DFT results

r2SCAN+rVV10 gives Li₂PbZnO₄ in Pmn2₁ a computed band gap of 1.24 eV. PBEsol with the coupling to phonons predicts that Ti₂TaRe in I4/mmm has a Sommerfeld coefficient γ of 22.80 mJ/(mol K²).